DFT results

With SevenNet-0 (machine-learned potential), we obtain for orthorhombic AgCuInRu (space group Pmmm) a unit cell volume of 65.26 Å³, a number of atoms in the cell of 4 and a volume per atom of 16.32 Å³. Calculations on Ga2Al2AsSb3 (space group R3m) with r2SCAN meta-GGA yield a unit cell volume (hexagonal axes) of 663.5 Å³ and a number of atoms in the cell of 24. With HISS, we obtain for rhombohedral Ir2PtSc4 (space group R-3m) a volume of the conventional unit cell (hexagonal axes) of 392.2 Å³ and a number of formula units Z of 3. With DFT-LDA, we obtain for trigonal AlSnTe3 (space group P-31m) a conventional cell volume (Z = 2) of 304.9 Å³ and a volume per atom of 30.49 Å³. With r2SCAN meta-GGA, we obtain for hexagonal Li11N3O3Sr2 (space group P-6m2) a volume of the unit cell of 195.7 Å³ and a number of formula units Z of 1. Calculations on monoclinic CsF4P (space group C2) with DFT-LDA yield a cell volume (12 atoms) of 217.4 Å³. With r2SCAN meta-GGA, we obtain for MAB phase AlB2Mo2 (space group Cmmm) a unit-cell volume of 110.5 Å³ and a number of atoms in the cell of 10. With r2SCAN meta-GGA, we obtain for Zr2Nb (space group P4/nmm) a cell volume of 129.1 Å³, a number of formula units Z of 2 and a volume per atom of 21.51 Å³. Calculations on MgCrRh2 (space group P4/mmm) with HSE06 hybrid DFT yield a unit cell volume (Z = 1) of 57.23 Å³. With PET-MAD-S 1.6 (machine-learned potential), we obtain for monoclinic ClKO3 (space group P2_1/m) a cell volume V of 171.1 Å³ and a number of formula units Z of 2. Calculations on orthorhombic ScSi2 (space group Cmcm) with DFT (PBEsol) yield a unit cell volume (12 atoms) of 194.3 Å³ and a volume per atom of 16.19 Å³. With DFT (PBEsol), we obtain for orthorhombic CCr2N4Ti2Zr (space group Imm2) a volume of the conventional unit cell of 192.7 Å³ and a number of atoms in the cell of 20. With r2SCAN meta-GGA, we obtain for Pt3Pb2Te2 (space group R-3m) a cell volume (hexagonal axes) of 502.3 Å³ and a number of atoms in the cell of 21. Calculations on orthorhombic RhSn2 (space group Fddd) with MACE-MPA-0 (machine-learned potential) yield a volume of the unit cell of 977.3 Å³ and a number of atoms in the cell of 48. With r2SCAN meta-GGA, we obtain for tetragonal Cu2O4Pb (space group I4_1/a) a unit-cell volume of 305.8 Å³, a number of formula units Z of 4 and a volume per atom of 10.92 Å³. Calculations on Zr3ZnS (space group Cmcm) with r2SCAN meta-GGA yield a cell volume (20 atoms) of 394.0 Å³ and a volume per atom of 19.70 Å³. With DFT-LDA, we obtain for TiNi3 (space group Fmmm) a unit cell volume (16 atoms) of 175.7 Å³ and a volume per atom of 10.98 Å³. Calculations on orthorhombic BaO6SnZr2 (space group Pmm2) with r2SCAN meta-GGA yield a cell volume V of 147.6 Å³, a number of atoms in the cell of 10 and a volume per atom of 14.76 Å³. With r2SCAN meta-GGA, we obtain for tetragonal GdP4Ru4Sr (space group P4/mmm) a unit cell volume of 171.3 Å³ and a number of formula units Z of 1. Calculations on hexagonal GeMg2SiSr2 (space group P-6m2) with r2SCAN meta-GGA yield a conventional cell volume of 161.9 Å³, a number of formula units Z of 1 and a volume per atom of 26.99 Å³. Calculations on BaIn2Ga2 (space group I4/mmm) with HSEsol+SOC yield a unit cell volume of 249.8 Å³ and a number of formula units Z of 2. With BEEF-vdW, we obtain for tetragonal AlNNb (space group P4/nmm) a conventional cell volume of 74.62 Å³ and a number of formula units Z of 2. Calculations on rhombohedral Cl3KMg (space group R-3) with HSE06 hybrid DFT yield a unit cell volume (hexagonal axes) of 814.3 Å³ and a number of formula units Z of 6. With r²SCAN+U, we obtain for Ba2CuAlF9 (space group P21) a volume of the conventional unit cell (26 atoms) of 363.5 Å³ and a volume per atom of 13.98 Å³.